Simulation summary

Compound, Symmetry, Case, Theory, Remark, Result
BaAuGa2, -, "(11-20) slab, film thickness ~9 Å, plane indexed on the ordered lattice, In replacing the outermost Ga atoms", GGA-PBEsol, -, nearest-neighbor distance averaged over all atoms 2.797 Å; thickness d from the bottommost to the topmost atom 7.236 Å; substituent–host nearest-neighbor distance in the film 2.662 Å
AuBr2Cl, "P2_1/c, no. 14", -, r2SCAN+rVV10, -, gold 5d occupation number per atom 9.1; normalized first moment of the occupied Au 5d projected density of states about the VBM -3.93 eV; bromine 4p occupation number per atom 5.2; normalized first moment of the occupied Br 4p projected density of states about the VBM -2.05 eV; chlorine 3p occupation number per atom 5.4; normalized first moment of the occupied Cl 3p projected density of states about the VBM -1.81 eV
YHf2N3, "P-3m1, no. 164", +2% axial strain along [0001] at fixed cross-section, GGA-PBEsol, -, lowest Γ-point phonon frequency excluding acoustic modes (imaginary reported as negative) 97.41 cm⁻¹
TbDyNBrCl2, "C2/m, no. 12", -, r2SCAN+rVV10, 4f levels left out, calculated bandgap 2.08 eV